With HSE06 with spin-orbit coupling, we obtain for thallium bismuth telluride (R3̄m) a HSE06+SOC band gap of 0.05 eV and an E_inv (HSE06, negative for inverted bands) of -0.26 eV.